First-principles data

* tetragonal SrCa₂B₁₈ in No. 123: DFT (r2SCAN) calculated band gap 0.00 eV
* ScTiCu4Al2 in P4/mmm: PET-OMat-S (machine-learned potential) bulk modulus 119 GPa
* monoclinic BiScS₃ in No. 11, Fe-on-Sc substitution (Fe_{Sc}), in the growth that favours it most: r2SCAN+rVV10 with HSE06 band edges formation energy with Fermi level in mid gap 0.68 eV
* TaTe₄(110) (P4/mcc) on top of SrCN₂(011̄2) (R3̄m), lattice match 2: r2SCAN+rVV10 shortest distance across 3.08 Å, interface dipole -0.137 eV
* triclinic C₆H₄F₈N₂O₆ in No. 2, -1% uniaxial strain along [100]: rVV10 (remark: doubtful) electron effective mass 7.49 m_e
* monoclinic MgMn₅Se₆ in No. 12, at 300 K: DFT (r2SCAN) median free path (heat carriers) 25 nm, median speed (heat carriers) 2.5 km/s, median lifetime (heat carriers) 8.9 ps
* tetragonal LaNiRhGaSn in No. 129: DFT (r2SCAN) states at the Fermi level 0.82 per eV per atom
* orthorhombic Mn₅Pt₆Al in No. 65: DFT (r2SCAN) states at the Fermi level 0.26 per eV per atom
* monoclinic Ba₅CuC₂O₂ in No. 12: DFT (r2SCAN) volume 29.8 Å³/atom
* orthorhombic BiSc₅Se₄ in No. 71: DFT (r2SCAN) mean interband ε2 from 800 to 2500 nm 11
* orthorhombic FeAs₂O in No. 26: r2SCAN+rVV10 lattice constant a 3.502 Å, lattice constant b 7.402 Å, lattice constant c 5.888 Å
* Ba2Sr6PdAu in Fm-3m: DFT (r2SCAN) field gradient Vzz (Au) 0.00 ×10²¹ V/m²